Simulation summary

Calculations on Sr8ZnSn2 [C2/m] with r²SCAN yield a plasma frequency of 1.42 eV, a rms Fermi velocity of 2.91 ×10⁵ m/s, a resistivity times mean free path of 79.3 ×10⁻¹⁶ Ω m², a lowest plasma frequency of 0.95 eV, a highest plasma frequency of 1.64 eV and a resistivity times mean free path along best axis of 57.0 ×10⁻¹⁶ Ω m². With r²SCAN, we obtain for Tb2Mg [I4/mmm] a plasma frequency of 2.88 eV, a rms Fermi velocity of 3.19 ×10⁵ m/s, a resistivity times mean free path of 20.1 ×10⁻¹⁶ Ω m², a lowest plasma frequency of 2.60 eV, a highest plasma frequency of 3.01 eV and a resistivity times mean free path along best axis of 18.3 ×10⁻¹⁶ Ω m². With r²SCAN, we obtain for Ta2VRh9 [P4/mmm] a plasma frequency of 5.07 eV, a rms Fermi velocity of 5.36 ×10⁵ m/s, a resistivity times mean free path of 10.9 ×10⁻¹⁶ Ω m², a lowest plasma frequency of 4.67 eV, a highest plasma frequency of 5.26 eV and a resistivity times mean free path along best axis of 10.1 ×10⁻¹⁶ Ω m². With r²SCAN, we obtain for Sr2Al7Sn [P-4m2] a plasma frequency of 4.66 eV, a rms Fermi velocity of 9.08 ×10⁵ m/s, a resistivity times mean free path of 22.8 ×10⁻¹⁶ Ω m², a lowest plasma frequency of 1.90 eV, a highest plasma frequency of 5.55 eV and a resistivity times mean free path along best axis of 16.6 ×10⁻¹⁶ Ω m². With r²SCAN, we obtain for Sr3Ga2 [P4/mbm] a plasma frequency of 2.38 eV, a rms Fermi velocity of 3.13 ×10⁵ m/s, a resistivity times mean free path of 29.7 ×10⁻¹⁶ Ω m², a lowest plasma frequency of 2.22 eV, a highest plasma frequency of 2.68 eV and a resistivity times mean free path along best axis of 23.4 ×10⁻¹⁶ Ω m². Calculations on TiZnAl [Imma] with r²SCAN yield a plasma frequency of 2.85 eV, a rms Fermi velocity of 3.25 ×10⁵ m/s, a resistivity times mean free path of 21.2 ×10⁻¹⁶ Ω m², a lowest plasma frequency of 2.73 eV, a highest plasma frequency of 2.95 eV and a resistivity times mean free path along best axis of 18.4 ×10⁻¹⁶ Ω m². With r²SCAN, we obtain for BaCu4Ga4 [I4/m] a plasma frequency of 2.83 eV, a rms Fermi velocity of 5.72 ×10⁵ m/s, a resistivity times mean free path of 40.0 ×10⁻¹⁶ Ω m², a lowest plasma frequency of 2.30 eV, a highest plasma frequency of 3.67 eV and a resistivity times mean free path along best axis of 27.1 ×10⁻¹⁶ Ω m². Calculations on MgZn3Al12 [P4/mmm] with r²SCAN yield a plasma frequency of 9.85 eV, a rms Fermi velocity of 13.0 ×10⁵ m/s, a resistivity times mean free path of 6.95 ×10⁻¹⁶ Ω m², a lowest plasma frequency of 9.22 eV, a highest plasma frequency of 10.14 eV and a resistivity times mean free path along best axis of 6.58 ×10⁻¹⁶ Ω m². With r²SCAN, we obtain for Zr3Pd4P4 [Immm] a plasma frequency of 2.37 eV, a rms Fermi velocity of 3.58 ×10⁵ m/s, a resistivity times mean free path of 35.3 ×10⁻¹⁶ Ω m², a lowest plasma frequency of 2.19 eV, a highest plasma frequency of 2.57 eV and a resistivity times mean free path along best axis of 30.5 ×10⁻¹⁶ Ω m². Calculations on NbInSb [Fddd] with r²SCAN yield a plasma frequency of 2.10 eV, a rms Fermi velocity of 2.84 ×10⁵ m/s, a resistivity times mean free path of 34.9 ×10⁻¹⁶ Ω m², a lowest plasma frequency of 1.65 eV, a highest plasma frequency of 2.39 eV and a resistivity times mean free path along best axis of 27.1 ×10⁻¹⁶ Ω m². With r²SCAN, we obtain for PuSn3 [Pm-3m] a plasma frequency of 3.65 eV, a rms Fermi velocity of 3.56 ×10⁵ m/s and a resistivity times mean free path of 16.3 ×10⁻¹⁶ Ω m². With r²SCAN, we obtain for AgMgCr4Se8 [F-43m] a plasma frequency of 1.61 eV, a rms Fermi velocity of 2.36 ×10⁵ m/s, a resistivity times mean free path of 46.4 ×10⁻¹⁶ Ω m² and a spin polarisation of current of 51 %. With r²SCAN, we obtain for Mg3Rh5 [Cmmm] a plasma frequency of 2.85 eV, a rms Fermi velocity of 2.11 ×10⁵ m/s, a resistivity times mean free path of 14.9 ×10⁻¹⁶ Ω m², a lowest plasma frequency of 2.48 eV, a highest plasma frequency of 3.15 eV and a resistivity times mean free path along best axis of 13.3 ×10⁻¹⁶ Ω m². Calculations on NbNi2Pd3 [Cmmm] with r²SCAN yield a plasma frequency of 3.53 eV, a rms Fermi velocity of 3.00 ×10⁵ m/s, a resistivity times mean free path of 13.9 ×10⁻¹⁶ Ω m², a lowest plasma frequency of 2.59 eV, a highest plasma frequency of 4.00 eV and a resistivity times mean free path along best axis of 11.5 ×10⁻¹⁶ Ω m². With r²SCAN, we obtain for Fe4Ni7Ir [P-1] a plasma frequency of 4.20 eV, a rms Fermi velocity of 3.14 ×10⁵ m/s, a resistivity times mean free path of 12.5 ×10⁻¹⁶ Ω m², a lowest plasma frequency of 3.81 eV, a highest plasma frequency of 4.49 eV and a resistivity times mean free path along best axis of 11.3 ×10⁻¹⁶ Ω m². With r²SCAN, we obtain for CoRh5Zn4 [P4/mmm] a plasma frequency of 5.11 eV, a rms Fermi velocity of 5.34 ×10⁵ m/s, a resistivity times mean free path of 10.8 ×10⁻¹⁶ Ω m², a lowest plasma frequency of 2.59 eV, a highest plasma frequency of 5.99 eV and a resistivity times mean free path along best axis of 7.92 ×10⁻¹⁶ Ω m². Calculations on Fe2Pd [Fd-3m] with r²SCAN yield a plasma frequency of 5.80 eV, a rms Fermi velocity of 5.91 ×10⁵ m/s, a resistivity times mean free path of 10.1 ×10⁻¹⁶ Ω m² and a spin polarisation of current of 49 %. With r²SCAN, we obtain for NiPd2Zn5 [I4/mmm] a plasma frequency of 7.01 eV, a rms Fermi velocity of 8.34 ×10⁵ m/s, a resistivity times mean free path of 8.59 ×10⁻¹⁶ Ω m², a lowest plasma frequency of 6.51 eV, a highest plasma frequency of 7.25 eV and a resistivity times mean free path along best axis of 8.10 ×10⁻¹⁶ Ω m². Calculations on Hf2RhSi2 [P4/mbm] with r²SCAN yield a plasma frequency of 2.35 eV, a rms Fermi velocity of 2.68 ×10⁵ m/s, a resistivity times mean free path of 27.8 ×10⁻¹⁶ Ω m², a lowest plasma frequency of 1.61 eV, a highest plasma frequency of 3.38 eV and a resistivity times mean free path along best axis of 14.9 ×10⁻¹⁶ Ω m². Calculations on Sr2Rh4AuSn3 [P-4m2] with r²SCAN yield a plasma frequency of 3.15 eV, a rms Fermi velocity of 4.51 ×10⁵ m/s, a resistivity times mean free path of 22.8 ×10⁻¹⁶ Ω m², a lowest plasma frequency of 2.34 eV, a highest plasma frequency of 3.48 eV and a resistivity times mean free path along best axis of 19.0 ×10⁻¹⁶ Ω m². With r²SCAN, we obtain for Sc2AgIn [P4/mmm] a plasma frequency of 4.04 eV, a rms Fermi velocity of 4.26 ×10⁵ m/s, a resistivity times mean free path of 13.5 ×10⁻¹⁶ Ω m², a lowest plasma frequency of 3.96 eV, a highest plasma frequency of 4.20 eV and a resistivity times mean free path along best axis of 12.7 ×10⁻¹⁶ Ω m². Calculations on TiTa6Ru5 [Cmmm] with r²SCAN yield a plasma frequency of 3.34 eV, a rms Fermi velocity of 3.23 ×10⁵ m/s, a resistivity times mean free path of 15.8 ×10⁻¹⁶ Ω m², a lowest plasma frequency of 2.91 eV, a highest plasma frequency of 3.92 eV and a resistivity times mean free path along best axis of 11.7 ×10⁻¹⁶ Ω m². With r²SCAN, we obtain for YSnGe [Cmcm] a plasma frequency of 5.20 eV, a rms Fermi velocity of 7.87 ×10⁵ m/s, a resistivity times mean free path of 15.6 ×10⁻¹⁶ Ω m², a lowest plasma frequency of 3.20 eV, a highest plasma frequency of 6.52 eV and a resistivity times mean free path along best axis of 10.5 ×10⁻¹⁶ Ω m². With r2SCAN+rVV10, we obtain for YMgBi2 [P4/nmm] a plasma frequency of 4.03 eV, a rms Fermi velocity of 8.02 ×10⁵ m/s, a resistivity times mean free path of 27.3 ×10⁻¹⁶ Ω m², a lowest plasma frequency of 1.98 eV, a highest plasma frequency of 4.73 eV and a resistivity times mean free path along best axis of 20.5 ×10⁻¹⁶ Ω m².